Computed values

With DFT (PBEsol), we obtain for Ca3Zr3Te3S2O16 [P1] (near pair) a pair binding energy (negative = bound) of 0.229 eV.